Computed values

Task: estimate the DFT (PBEsol) result for the (11-20) surface of CaAg2S2 [P-3m1] (8.3 Å film).
Answer: surface formation energy 0.67 J/m2

Task: estimate the r²SCAN+DMFT at 600 K result for Ca2NbO4 [Pbam].
Answer: magnetic-ion share of the DMFT DOS at the gap edge where that share is smaller (0 if gapless or if a wide band sets the gap) 82 %

Task: estimate the r²SCAN+rVV10 result for Ba6S5 [C2/m] (remark: metallic, and in good metals electrons carry most of the heat).
Answer: B/G 1.68, longitudinal speed of sound 3.92 km s⁻¹, transverse elastic wave velocity vt 2.26 km s⁻¹, average elastic wave velocity vm 2.51 km s⁻¹, θD 228 K and lower limit of lattice thermal conductivity 0.44 W m-1 K-1

Task: estimate the r2SCAN meta-GGA result for a (130) slab of Zr2TiSi [P42/n].
Answer: surface formation energy 1.90 J/m2

Task: estimate the DFT (PBEsol) result for MnCoNiTl [F-43m].
Answer: B0 161 GPa

Task: estimate the r²SCAN with spin–orbit coupling result for AgCrZrS4 [P2/m].
Answer: MCA constant 0.0078 MJ/m³ and MCA energy 0.0070 meV per magnetic atom

Task: estimate the r²SCAN+rVV10 with HSE06 band edges result for aluminum phosphide (110)/copper aluminum disulfide (110), coincidence cell 3 (remark: this method missed its lab check).
Answer: barrier height for holes going from AlP to CuAlS2 0.31 eV and barrier height for electrons going from CuAlS2 to AlP -0.56 eV

Task: estimate the r2SCAN meta-GGA result for Ba3AgZn3 [C2/m].
Answer: calculated E_gap 0.00 eV

Task: estimate the r2SCAN meta-GGA result for Ba3PdCu [P21/m].
Answer: density of states at the Fermi level 0.62 per eV per atom

Q: What does r²SCAN+U give for AgCuF3 [P63/mmc]?
A: The electric field gradient Vzz at Ag is -0.36 ×10²¹ V/m², the asymmetry parameter η of the Ag EFG tensor is 0.02, the electric field gradient Vzz at Cu is 21.3 ×10²¹ V/m², the asymmetry parameter η of the Cu EFG tensor is 0.01, the magnitude of the Cu quadrupole coupling constant is 113 MHz and the highest nuclear quadrupole resonance frequency of copper is 56.5 MHz.

Task: estimate the r2SCAN meta-GGA result for Ca2Ni4RhGe3 [P-4m2].
Answer: μ_Rh 0.22 μ_B

Q: What does r2SCAN meta-GGA give for a (010) slab of γ-dicalcium silicate (top layer half a plane of Ca, then O)?
A: The surface relaxation Δz of the outer Ca atoms (relative to the slab center, outward positive) is -0.27 Å.

Q: What does r²SCAN+rVV10 give for BiIn2Te4 [I4/m]?
A: The volume per atom is 35.8 Å³/atom.

Task: estimate the r2SCAN meta-GGA result for TiPdAg [I4mm].
Answer: ωp 3.67 eV, root-mean-square Fermi velocity 4.03 ×10⁵ m/s, ρ0 × λ 15.8 ×10⁻¹⁶ Ω m², minimum plasma energy ħω_p 3.28 eV, maximum plasma energy ħω_p 3.85 eV and electrical resistivity times electron mean free path (ρ·λ) for transport along the best axis 14.9 ×10⁻¹⁶ Ω m²

Task: estimate the r2SCAN meta-GGA result for SrNb2Se4 [Pbcm] (temperature: 300).
Answer: phonon thermal conductivity κph in the direction where it is highest, from the Boltzmann equation with r2SCAN at 300 K 6.27 W m-1 K-1, mean κ_lat at 300 K with no phonon–isotope scattering (r2SCAN phonon BTE) 4.84 W m-1 K-1, four-phonon scattering fraction for heat-carrying modes at 300 K from the Boltzmann transport equation with r2SCAN 3.0 %, phonon mean-free-path at a normalised accumulated thermal conductivity of 0.5 at 300 K (Peierls–Boltzmann equation, r²SCAN) 59.7 nm, lattice thermal conductivity along the a axis at 300 K from the Boltzmann transport equation with r2SCAN 6.27 W m-1 K-1 and phonon thermal conductivity along b at 300 K from r²SCAN Boltzmann transport calculations 2.27 W m-1 K-1

Task: estimate the r²SCAN+rVV10 result for a (010) slab of InAsTe3 [Cmc21].
Answer: surface formation energy 0.15 J/m2